Computed values

Crystal & Symmetry & System & Method & r2SCAN E$_{ads}$(H$_2$O, molecular) [eV] \\
\hline
tetragonal Mn$_2$NiN$_2$ & I4/mmm & (110) slab & DFT (r2SCAN) & -0.56 \\